Calculated properties

rhombohedral Ta₂Zn₃Al₁₄Ge (space group R-3m, No. 166), wavelength: 633, thickness: 10 by PBEsol -> b* component in CIE L*a*b* color space 2, metric chroma (C*) 2, integrated solar absorptance A_sol of an optically flat surface 16 %, T_vis (daylight, 10 nm thick film) 12 %, width of the hyperbolic energy window 0.00 eV, reflectance difference between polarizations at 633 nm 3 points